DFT results

crystal & symmetry & theory & remark & result \\
\hline
MoWO4 & P-6m2 & PET-OMAD-S+D3(BJ) (machine-learned potential) & - & unit cell volume 67.53 Å³; number of formula units Z 1 \\
tetragonal MnKSb & P4/nmm, #129 & PBEsol & not the ground state & unit cell volume 167.3 Å³; number of formula units Z 2; volume per atom 27.88 Å³ \\
orthorhombic InScFeS$_{4}$ & Imma, #74 & PBE & - & unit cell volume (28 atoms) 593.8 Å³ \\
hexagonal Ga$_{3}$Pd$_{2}$RhLa$_{3}$ & P$\bar{6}$2m, #189 & PET-OMAD-S (machine-learned potential) & - & unit-cell volume (Z = 1) 186.0 Å³; volume per atom 20.67 Å³ \\
tetragonal Cu$_{2}$BeF$_{4}$ & I$\bar{4}$2m, #121 & SCAN & - & unit cell volume (Z = 2) 153.5 Å³ \\
monoclinic SnGe$_{3}$Te$_{4}$ & C2/m, #12 & AM05 & - & cell volume V 434.5 Å³; number of formula units Z 2; volume per atom 27.16 Å³ \\
rhombohedral YLaS$_{2}$ & R$\bar{3}$m, #166 & r2SCAN & - & cell volume V (hexagonal axes, Z = 3) 278.6 Å³; volume per atom 23.22 Å³ \\
tetragonal Zr$_{2}$Ba$_{5}$P$_{3}$ & P4/mmm, #123 & r2SCAN & - & unit cell volume (Z = 1) 380.5 Å³ \\
tetragonal SnHfSi$_{2}$O$_{8}$ & I$\bar{4}$m2, #119 & PBEsol & - & volume of the unit cell (24 atoms) 257.9 Å³ \\
Ba2GeO4 & I4/mmm & PBEsol & - & cell volume 204.4 Å³; number of atoms in the cell 14 \\
TiO2 & C2/c & r2SCAN & - & volume of the unit cell (Z = 16) 774.0 Å³ \\
MoSi2-type Au$_{2}$Al & - & PBEsol & - & volume of the unit cell (6 atoms) 96.80 Å³ \\
monoclinic GaTa & P2$_{1}$/m, #11 & PET-MAD-S 1.6 (machine-learned potential) & - & conventional cell volume (Z = 2) 65.13 Å³ \\
orthorhombic MoGaNa$_{2}$F$_{8}$ & Cmmm, #65 & r2SCAN+U & - & volume of the unit cell (Z = 2) 316.8 Å³ \\
tetragonal RbN$_{4}$Br & I4/mmm, #139 & r2SCAN+rVV10 & - & conventional cell volume 303.7 Å³; number of atoms in the cell 12; volume per atom 25.31 Å³ \\
tetragonal SnFr$_{2}$I$_{4}$ & I4/mmm, #139 & HSE06 & - & unit cell volume (14 atoms) 767.2 Å³ \\